Computed values

According to r2SCAN+rVV10 with HSE06 band edges, Va_Rb in RbYS2 [R-3m, No. 166] has a zero-phonon line for electron capture in charge state 0 of 2.85 eV, a relaxation energy for electron capture in charge state 0 of 0.50 eV, a mean energy of the phonons coupled to electron capture by a center of charge 0 of 26 meV, a HR factor S, lower limit (e⁻ capture, charge state 0) of 19.1, a classical electron capture barrier ΔEb (initial charge 0) of 2.75 eV and a peak photon energy emitted if electron capture by the 0 charge state is radiative of 2.35 eV.
According to r2SCAN+rVV10, P6/mmm LaCu2(10-11) on Fm-3m KF(100) (remark: this method failed a lab check: work of separation) has a work of separation W_sep of 0.366 J/m².
According to r2SCAN meta-GGA, K2CuF4 [Cmce] has a per-axis rms displacement of K atoms from equilibrium at 0 K of 0.062 Å, a per-axis rms displacement of Cu atoms from equilibrium at 0 K of 0.042 Å and a per-axis rms displacement of F atoms from equilibrium at 0 K of 0.072 Å.
According to r2SCAN+U, BaPuTi2O6 [P4/mmm] has a mean Bader atomic volume of barium of 20.8 Å3, a mean Bader atomic volume of plutonium of 17.8 Å3, a mean Bader atomic volume of titanium of 7.0 Å3 and a mean Bader atomic volume of oxygen of 11.9 Å3.
According to r2SCAN meta-GGA, CaRh2Ge2 [I4/mmm, No. 139] has an orientation-averaged linear expansion coefficient α(300 K) of 10.5 ppm/K, a mean coefficient of linear thermal expansion from 300 to 1000 K of 11.0 ppm/K, a mean linear CTE at 300 K (full QHA) of 11.2 ppm/K, a Grüneisen parameter γ at 300 K of 1.59, a (∂P/∂T)_V at 300 K of 3.5 MPa/K and a zero-point volume expansion of 0.42 % of volume.
At the DFT (PBEsol) level, In4GeSb2Te [I-42m, No. 121] shows a formation enthalpy of -0.09 eV atom⁻¹.
At the r2SCAN+rVV10 level, CeBr2Cl [Cmcm, No. 63] shows an atomic volume of 29.2 A^3/atom.
According to HSE06 hybrid DFT, Tl2Te5O13 [P-1, No. 2] has a theoretical Eg^dir of 3.18 eV and a theoretical energy gap including spin-orbit interaction of 3.10 eV.
According to r2SCAN meta-GGA, ZrPd2Zn3 [P4mm, No. 99] has a local magnetic moment on Zr of 0.37 μ_B.
According to SOGGA, NiSn [P63/mmc] has a lowest zone-centre optic mode frequency (negative when imaginary) of 143.1 cm⁻¹.
At the r2SCAN meta-GGA level, Sc6As2S [C2/m] shows an average Bader charge of Sc of 1.02 e, an average Bader charge of As of -2.16 e and an average Bader charge of S of -1.81 e.
According to r2SCAN with HSE06 band edges, interstitial F in GaF3 [R-3c] (in the growth that favours it most) has a formation energy in the +1 charge state with the Fermi level at the valence band maximum of 0.86 eV, a formation energy in the 0 charge state with the Fermi level at the valence band maximum of 2.66 eV and a formation energy in the -1 charge state with the Fermi level at the valence band maximum of 6.50 eV.
According to r2SCAN meta-GGA, Ca2AgWO6 [P21/c, No. 14] has an atomic volume of 12.5 A^3/atom.
At the r2SCAN meta-GGA level, BaAg2SiF8 [P2/m, No. 10] shows an electron–LO-phonon coupling constant αe of 4.88, a polaron binding energy for electrons of 177 meV, an effective mass of the electron polaron of 2.1 mₑ, a hole polaron coupling constant (Froehlich alpha) of 19.0 and an average LO phonon energy of 34 meV.
At the DFT (PBEsol) level, Ti3Ru [Pm-3n, No. 223] shows an atomic volume of 15.2 A^3/atom.
At the rigid-ion Morse (force field) level, SrCaO2 [P4/mmm] (at 2 GPa) shows a lowest zone-centre optic mode frequency (negative when imaginary) of 123.7 cm⁻¹.
According to DFT (PBEsol), Cd3HgSn4S4 [Cm, No. 8] (under uniaxial strain of -1% in the [001] direction) has a lowest zone-centre optic mode frequency (negative when imaginary) of 26.78 cm⁻¹.
At the r2SCAN meta-GGA level, a (001) slab of Y2Pd [Pnma, No. 62] (outermost layer Y, subsurface YPd) shows a workfunction of 2.76 eV.
According to r2SCAN meta-GGA, CrOsO4 [P21212, No. 18] has an incompressibility of 232 GPa.
At the r2SCAN + SOC level, electrons in Ca4NF5 [Immm] shows a maximum S²σ/τ at 300 K of 3.1 ×10¹⁰ W/(m K² s), a maximum S²σ/τ at 600 K of 8.4 ×10¹⁰ W/(m K² s) and a maximum S²σ/τ at 900 K of 15 ×10¹⁰ W/(m K² s).
At the PBEsol+DMFT at 600 K, paramagnetic level, rutile NbO2 [P42/mnm] shows a mass renormalisation factor within DMFT of 1.20, a γ per formula unit (DMFT) of 4.3 mJ/(mol K²), an instantaneous local moment from dynamical mean-field theory of 1.439 μ_B, a long-time local moment from DMFT of 0.14 μ_B and a DMFT-calculated electronic gap of the paramagnet of 0.0 eV. As measured, NbO2 (I41/a) has a band gap of 0.88 eV.
According to r2SCAN+rVV10, melt-quenched amorphous Si0.5As0.2Te0.3 (remark: a learned potential made the glass) has a mass density (ρ) of 3.99 g/cc.
According to r2SCAN+rVV10 with HSE06 band edges, Bi on Se's site in orthorhombic Bi2Se3 [Pnma] (site 4c at 0.22 0.25 0.3, in the growth that favours it most) (remark: further charges may be stable) has a formation energy in the +3 charge state with the Fermi level at the valence band maximum of -1.32 eV, a formation energy in the +2 charge state with the Fermi level at the valence band maximum of -0.51 eV, a formation energy in the +1 charge state with the Fermi level at the valence band maximum of 0.07 eV, a formation energy in the 0 charge state with the Fermi level at the valence band maximum of 1.09 eV and a formation energy in the -1 charge state with the Fermi level at the valence band maximum of 1.92 eV.
At the r2SCAN+rVV10 level, PbZrO3 [R-3] shows a dE_g/dP of -4.0 meV/GPa, a theoretical hydrostatic deformation potential of the gap (dE_g/dlnV) of 0.10 eV and a bulk modulus of 25.9 GPa. Experimentally, PbZrO3 (orthorhombic (I), Pbam) has a bulk modulus of 154 GPa (Birch-Murnaghan fit with K' fixed at 4, high-pressure X-ray diffraction).